| crystal | space group | method | result |
|---|---|---|---|
| Ti2FeIn | P4/mmm | r²SCAN | nearest-neighbour bond length d(Ti–Fe) 2.62 Å; nearest-neighbour bond length d(Ti–In) 2.95 Å |
| Mg4HfPt5 | P4/mmm, No. 123 | r²SCAN | nearest-neighbour bond length d(Mg–Pt) 2.72 Å; nearest-neighbour bond length d(Hf–Pt) 2.82 Å |